formula	space group	case	method	remark	result
Cu2SiS3	Cmc21	-	r2SCAN	-	switching barrier upper bound 189 meV/atom; polar well depth upper bound 189 meV/atom; ideal switching field upper bound 43.3 MV/cm; non-polar reference's energy above the crystal 189 meV/atom
NdMoO4Br	P-1	-	r2SCAN	4f levels left out	energy above hull 0.0 meV/atom; density 4.79 g/cm³
fcc Cs	-	-	PBE	-	lattice constant a 7.775 Å
Ag2TiSnS4	Pmn21	-	r2SCAN	-	isochoric specific heat at 298 K 0.362 J/(g K)
K2NaO8	P-1	-	r2SCAN	-	mean Bader charge (K) 0.90 e; mean Bader charge (Na) 0.90 e; mean Bader charge (O) -0.34 e
AlZr2N MAX phase	-	-	r2SCAN	-	shear modulus 104 GPa; Young's modulus 254 GPa
CdPtGd4	F-43m	-	r2SCAN	-	states at the Fermi level per eV per atom of its element (Gd 5d) 0.82; states at the Fermi level per eV per atom of its element (Gd 4f) 0.045; states at the Fermi level per eV per atom of its element (Pt 5d) 0.13; states at the Fermi level per eV per atom of its element (Cd 4d) 0.013
In8La2SrBa5	I4/mmm	(100) in-plane biaxial strain of +2%	r2SCAN	-	lattice constant c 33.95 Å; density 5.498 g/cm³; mean distance to the nearest neighbour 3.545 Å; shortest distance from Ba to its first shell of neighbours 3.586 Å; longest distance from Ba to its first shell of neighbours 4.430 Å; strain normal to the (100) plane -0.771 %
CaEu2NbO6	P21/c	-	r2SCAN	-	formation energy -3.27 eV/atom
Gd2O2Te	I4/mmm	-	r2SCAN	-	mean spins with what they induce (Gd) 7 μB
MoW2Si6	C222	-	r2SCAN	-	computed band gap 0.00 eV
La5Mg4Ga	P4/mmm	-	r2SCAN	-	electrons per atom (filled shells, Ga 4p) 2.0; band centre from the Fermi level (filled shells, Ga 4p) -1.48 eV
CaMg(AsO4)F	C2/c	Ca vacancy	HSE06	further charges may be stable	transition level above valence band (+3/+1) 0.82 eV; transition level below conduction band (+3/+1) 5.50 eV; transition level above valence band (+1/-2) 1.49 eV; transition level below conduction band (+1/-2) 4.82 eV
TaAlO4	Pbcn	aluminum-site vacancy, in the growth regime where the defect forms most readily	r²SCAN with HSE06 band edges	-	formation energy with Fermi level at valence band top (charge +3) 3.11 eV; formation energy with Fermi level at valence band top (charge +2) 4.31 eV; formation energy with Fermi level at valence band top (charge +1) 4.90 eV; formation energy with Fermi level at valence band top (charge 0) 5.68 eV; formation energy with Fermi level at valence band top (charge -3) 9.10 eV
PdLaSbO6	P312	valence-band holes	HSE06 + SOC	-	Seebeck coefficient at 600 K (doping 1e+18 per cm³) 802 μV/K; Seebeck coefficient at 600 K (doping 1e+19 per cm³) 604 μV/K; Seebeck coefficient at 600 K (doping 1e+20 per cm³) 407 μV/K; Seebeck coefficient at 600 K (doping 1e+21 per cm³) 218 μV/K
CsGdN4H8	Cc	-	r2SCAN	-	hole mass (along b) 4.9 m_e; hole mass (at 9° from the normal to the ab plane) 6.5 m_e; hole mass (at 9° from a) 8.9 m_e
wurtzite-derived Zn2PN3	-	-	r2SCAN	-	highest mode slope 5.0 cm-1/GPa; highest mode Gruneisen parameter 0.99; least Gruneisen parameter of modes from 50 cm-1 0.4; bulk modulus 196 GPa
Sn12SrRb10	I-43m	-	r2SCAN	-	computed least direct gap with spin-orbit coupling 1.27 eV
BeSnP2	I-42d	-	HSE06 + SOC	-	undoped Seebeck coefficient (a, 900 K) -185 μV/K; undoped Seebeck coefficient (c, 900 K) 723 μV/K
Zr3Sc4O12	R3	-	r2SCAN	-	formation energy -3.80 eV/atom
Ga2PN	P4/mmm	(001) in-plane biaxial strain of -1.2%	PET-OMAD-S (machine-learned potential)	-	lowest optical phonon at the zone centre (negative if imaginary) -233.5 cm⁻¹
CaLaNi2	R3m	-	r²SCAN+rVV10	-	elastic constant (C11) 82.9 GPa; elastic constant (C12) 45.4 GPa; elastic constant (C13) 14.8 GPa; elastic constant (C33) 51.9 GPa; elastic constant (C44) 8.8 GPa; elastic constant (C14) 3.6 GPa
non-crystalline Si0.618B0.326C0.056:H (11 at.% H, 2.268 g/cm3)	-	-	r²SCAN+rVV10	a learned potential made the glass	pressure -0.4 GPa
Cu2LuO4	I41/a	+2% [001] uniaxial strain, lateral dimensions fixed	PBEsol+DMFT	-	largest lasting moment of a d shell in the paramagnet 0.327 μB; largest instantaneous moment of a d shell 0.864 μB; mass enhancement of the quasiparticles 2.070
MgK3Cl5	I4/mcm	-	r²SCAN+rVV10	-	mean Bader basin volume (K) 21.0 Å³; mean Bader basin volume (Mg) 5.8 Å³; mean Bader basin volume (Cl) 35.1 Å³
WNb12O33	C2	-	r2SCAN	-	powder d 3.27 pm/V; largest d with pump and harmonic polarised alike 6.67 pm/V; Miller ratio 0.048 pm/V
ZnMg2Ba3	P4/mmm	neutral interstitial zinc, 24-atom host supercell, chemical potentials taken from the elemental phases	mBEEF	doubtful: it includes the strain energy of another functional's geometry	formation energy 0.25 eV
InAuGeTe4	I-4	-	r2SCAN	-	density 6.52 g/cm³; energy above competing phases 18 meV/atom; cohesive energy 2.89 eV/atom
SnZr2HfTe8	P2/m	-	LDA	-	density of states within about 0.4 eV of the Fermi level 0.367 states/eV per atom
orthorhombic Y3Ge5 (0 3 1)	-	-	r2SCAN	on the first side of (031), next to Ge and Y	barrier to splitting adsorbed H2 in r2SCAN 0.33 eV; barrier to splitting gaseous H2 in r2SCAN 0.116 eV; energy of H2's fragments side by side in r2SCAN -0.11 eV; transition-state energy for splitting H2 in r2SCAN 0.12 eV
FeCmO3	Pnma	-	r²SCAN+U	-	nearest neighbours (Fe–O) 2.01 Å; nearest neighbours (Cm–O) 2.32 Å
SnZnP2O7	P-1	-	r2SCAN	-	energy above hull 53 meV/atom; cohesive energy 4.92 eV/atom; density 4.34 g/cm³; formation energy with spin-orbit coupling -2.068 eV/atom